Calculated properties

With PET-MAD-S 1.6 (machine-learned potential), we obtain for Pt4Si3Ge (Pm, no. 6) (-3% [001] uniaxial strain) a softest optical mode frequency at q = 0 (negative if unstable) of -35.05 cm-1. Calculations on Li2ZnGeS4 (I-42m) with DFT-r2SCAN yield a softest optical mode frequency at q = 0 (negative if unstable) of 110.5 cm-1, a mean electronic dielectric constant ε∞ of 4.663, a directionally averaged long-wavelength refractive index of 2.159 and a Δn (ne − no) of -0.121. With PET-OMat-S (machine-learned potential), we obtain for Nb4Cd3 (I4/mmm, no. 139) a softest optical mode frequency at q = 0 (negative if unstable) of 63.76 cm-1. With DFT-PBEsol, we obtain for V2AgPd5 (I4/mmm, no. 139) (in the V2NiPd5 lattice) a softest optical mode frequency at q = 0 (negative if unstable) of 68.04 cm-1.